Computed values

## (111)-oriented germanium strained by +1% and fully capped with NH2 and CN groups in a 2:1 ratio
VASP (HSE06) results
ionization energy: 5.47 eV